DFT results

compound & space group & functional & result \\
\hline
Sr5Al4 & C2/m & r2SCAN & C46 3.2 GPa \\
Co3CuAl4 & P4/mmm & r2SCAN & EFG Vzz (Cu) -0.88 ×10²¹ V/m²; Cu quadrupolar asymmetry parameter ηQ 0.05; Cu quadrupolar coupling constant CQ (absolute value) 4.66 MHz; highest Cu NQR frequency 2.33 MHz \\